DFT results

r2SCAN predicts that CeIrAl [Pnma, No. 62] has a ρ_calc of 10.09 g/cm3, an energy above the convex hull of competing phases of 5 meV/atom, a cohesive energy E_c of 5.83 eV per atom and a density of states at the Fermi energy of 1.09 per eV per atom.